First-principles data

BaAg2SiS3Se (Cmm2) by HSE06 → unit cell volume 771.0 Å³, number of formula units Z 4, volume per atom 24.09 Å³
TiTa5W6 (Immm) by PBEsol → unit cell volume 392.9 Å³, number of formula units Z 2
CaMgMn3O8 (Cm) by r²SCAN → unit cell volume 280.9 Å³, number of atoms in the cell 26, volume per atom 10.80 Å³
RhMnS4 (P21/c) by PBEsol → unit cell volume 164.9 Å³, number of atoms in the cell 12
Al3BN4 (P-6m2) by LDA (remark: doubtful: it relaxed to a cell whose proportions differ from the given one's by over 8%) → unit cell volume 88.15 Å³, number of formula units Z 1, volume per atom 11.02 Å³
BaSr2Pt3Sb3 (R32) by PBEsol → unit cell volume (hexagonal axes, Z = 3) 731.7 Å³
tetragonal Ru2Ge3 by HSEsol → unit cell volume (20 atoms) 294.2 Å³
LiGdP2S6 (P-1) by r²SCAN → unit cell volume (20 atoms) 447.8 Å³